First-principles data

Neutral Ti$_{Hf}$ (site 1 of 3) in Hf$_5$Ti$_2$C$_7$ in P-1, #2 (supercell of 42 atoms) was studied in DFT (r2SCAN), where its average DOS within approximately ±0.4 eV of the Fermi level equals 0.134 states/eV per atom.
Within WC, CaBiF$_6$ in P-3, #147 is found to have an average DOS within approximately ±0.4 eV of the Fermi level of 0.855 states/eV per atom.
Within DFT (r2SCAN), Ba$_{Sr}$ in Sr$_2$Ag$_4$ZnSn$_3$ in C222, #21 (substituted fraction x = 1/6) is found to have an average DOS within approximately ±0.4 eV of the Fermi level of 0.421 states/eV per atom.
Within DFT (PBEsol), CrPt2Au in P4/mmm is found to have an average DOS within approximately ±0.4 eV of the Fermi level of 0.847 states/eV per atom, a spin polarisation in the vicinity of the Fermi level of 73.97 % and a maximum local spin moment of 3.026 μB.
Within DFT (PBEsol), Ni$_4$Sn$_3$Sb in C2/m, #12 is found to have an average DOS within approximately ±0.4 eV of the Fermi level of 0.473 states/eV per atom and a total-energy difference E − E(ordered Pmm2) of 0.950 meV per atom.
U$_4$ReOsAl$_6$ in P-3m1, #164 was studied in PBEsol+SOC, where its average DOS within approximately ±0.4 eV of the Fermi level equals 1.746 states/eV per atom, its maximum local spin moment equals 1.610 μB and its largest single-atom μ$_{orb}$ (magnitude) equals 1.102 μB.
Within hybrid DFT (HSE06), BaPtSnGe$_2$ in Fmm2, #42 (remark: doubtful: the average over energy may be far from the value at the Fermi level itself, and can even change the other way) is found to have an average DOS within approximately ±0.4 eV of the Fermi level of 0.300 states/eV per atom.
Within hybrid DFT (HSE06), Ta$_7$Ru$_6$B$_8$ in P6/m, #175 is found to have an average DOS within approximately ±0.4 eV of the Fermi level of 0.272 states/eV per atom.
Neutral V$_{Pt}$ (next to 8 Al, 1 Ni and 5 Pt) in IrPt$_2$Ni$_3$Al$_6$ in P4mm, #99 (supercell of 48 atoms) was studied in SG4 (remark: doubtful: a reported test of magnetic order or of stability may not show what is said of it), where its average DOS within approximately ±0.4 eV of the Fermi level equals 0.378 states/eV per atom.
Within hybrid DFT (HSE06), Ir$_6$Zn$_3$ZrAl$_2$ in Immm, #71 (ε$_{biax}$ = +1.5% in the (100) plane, all other strains zero) is found to have an average DOS within approximately ±0.4 eV of the Fermi level of 0.181 states/eV per atom, a strain energy of 10.52 meV per atom and a mean biaxial stress (tension positive) of 7.631 GPa.
Within DFT (r2SCAN), neutral Cr$_{i}$ in MoCrC in P3m1, #156 (supercell of 27 atoms) is found to have an average DOS within approximately ±0.4 eV of the Fermi level of 0.712 states/eV per atom.
Within DFT (r2SCAN), PuCo$_2$Si$_2$ in Fmmm, #69 (+2.25% uniaxial deformation along [100]) is found to have an average DOS within approximately ±0.4 eV of the Fermi level of 0.759 states/eV per atom, a spin polarisation in the vicinity of the Fermi level of -3.68 % and a maximum local spin moment of 4.971 μB.
Neutral V$_{La}$ in SrLa$_2$Ag$_2$Al$_7$ in C2/m, #12 (supercell of 36 atoms) was studied in r2SCAN+D3(BJ), where its average DOS within approximately ±0.4 eV of the Fermi level equals 0.410 states/eV per atom.
Within DFT (PBEsol), La$_{Ba}$ in BaPd$_2$InAl in Cmme, #67 (substituted fraction x = 1/6) is found to have an average DOS within approximately ±0.4 eV of the Fermi level of 0.545 states/eV per atom.
MgLa$_2$GaN in P4/mmm, #123 was studied in DFT (PBEsol), where its average DOS within approximately ±0.4 eV of the Fermi level equals 0.519 states/eV per atom and its maximum zone-centre phonon frequency ω$_{max}$ of the modelled cell equals 461.5 cm⁻¹.
Neutral V$_{Ni}$ (site 2 of 3) in PdNi$_3$N in C2/m, #12 (supercell of 30 atoms) was studied in DFT (r2SCAN), where its average DOS within approximately ±0.4 eV of the Fermi level equals 1.118 states/eV per atom.
Within r2SCAN+rVV10, NbMoSe$_5$ in P2$_1$/m, #11 (in the unit cell of NbCrSe$_5$) is found to have an average DOS within approximately ±0.4 eV of the Fermi level of 0.242 states/eV per atom.
Within DFT (PBEsol), Sn3Ge5 in Cm is found to have an average DOS within approximately ±0.4 eV of the Fermi level of 0.110 states/eV per atom and a ΔE$_{mix}$ vs. P63/mmc Ge and P63/mmc Sn of 43.02 meV per atom.
Mo$_{Au}$ in purple plague (AuAl$_2$) in Fm-3m, #225 (6.25% Mo doping) was studied in DFT (r2SCAN), where its average DOS within approximately ±0.4 eV of the Fermi level equals 0.362 states/eV per atom.
Within DFT (LDA), Zr$_3$S$_2$Te$_2$Se$_2$ in P1, #1 is found to have an average DOS within approximately ±0.4 eV of the Fermi level of 0.173 states/eV per atom.
Within r2SCAN+D3(BJ)-ATM+SOC, AgPtB in P-3m1 (-1% uniaxial strain along [11-20]) (remark: doubtful: the cells may differ in a second way, such as a distortion that only some of them made, so their differences needn't come from the stated change) is found to have an average DOS within approximately ±0.4 eV of the Fermi level of 0.330 states/eV per atom.
Neutral V$_{Al}$ in ordered ZrPdAgIn$_{0.5}$Al$_{0.5}$ in P-4m2, #115 (supercell of 32 atoms) was studied in DFT (r2SCAN), where its average DOS within approximately ±0.4 eV of the Fermi level equals 0.447 states/eV per atom.
Within r2SCAN+rVV10, Nb$_4$WCr$_3$N$_4$ in Amm2, #38 is found to have an average DOS within approximately ±0.4 eV of the Fermi level of 0.348 states/eV per atom.
Within DFT (PBEsol), CuAl2-type dichromium boride is found to have an average DOS within approximately ±0.4 eV of the Fermi level of 0.818 states/eV per atom.
Within DFT (r2SCAN), S substituting for Se in Hf2Se3 in R-3 (8.33% S) is found to have an average DOS within approximately ±0.4 eV of the Fermi level of 0.387 states/eV per atom.
Within N12, Au$_{Ru}$ in RuCo$_2$Ni in P4/mmm, #123 (25% Au doping) is found to have an average DOS within approximately ±0.4 eV of the Fermi level of 1.523 states/eV per atom, a spin polarisation in the vicinity of the Fermi level of -15.73 %, a total spin moment per cell of 15.48 μB and a maximum local spin moment of 1.443 μB.
Mn4Fe2Pb3Ge3 in Pmma (2 + 2 superlattice) was studied in DFT (PBEsol), where its average DOS within approximately ±0.4 eV of the Fermi level equals 0.623 states/eV per atom, its spin polarisation in the vicinity of the Fermi level equals -19.04 % and its maximum local spin moment equals 2.270 μB.
LuGaC in P21/m was studied in DFT (PBEsol), where its average DOS within approximately ±0.4 eV of the Fermi level equals 0.129 states/eV per atom, its VRH shear modulus G equals 87.40 GPa, its E$_{Hill}$ equals 209.7 GPa, its Poisson's ratio ν$_H$ in the Hill approximation equals 0.200, its aggregate compressional wave velocity V$_P$ equals 4.899 km s⁻¹ and its speed of sound (shear waves, polycrystal) equals 3.001 km s⁻¹.
RuNi$_5$Si$_6$ in Pmm2, #25 was studied in DFT (r2SCAN), where its average DOS within approximately ±0.4 eV of the Fermi level equals 0.255 states/eV per atom, its VRH shear modulus G equals 94.05 GPa, its E$_{Hill}$ equals 243.6 GPa, its Poisson's ratio ν$_H$ in the Hill approximation equals 0.295, its aggregate compressional wave velocity V$_P$ equals 6.950 km s⁻¹ and its speed of sound (shear waves, polycrystal) equals 3.749 km s⁻¹.
Neutral Zn$_{Ge}$ (3-fold site) in CaZnGe in P31m, #157 (supercell of 27 atoms) was studied in hybrid DFT (HSE06), where its average DOS within approximately ±0.4 eV of the Fermi level equals 0.164 states/eV per atom.
La$_3$TlIn in Imm2, #44 was studied in hybrid DFT (HSE06), where its average DOS within approximately ±0.4 eV of the Fermi level equals 0.747 states/eV per atom, its maximum zone-centre phonon frequency ω$_{max}$ of the modelled cell equals 128.8 cm⁻¹ and its formation energy referenced to the Immm phases of La$_3$In$_2$ and La$_3$Tl$_2$ equals 1.367 meV per atom.
Ge3SiC4 in Pm was studied in DFT (PBEsol), where its average DOS within approximately ±0.4 eV of the Fermi level equals 0.220 states/eV per atom.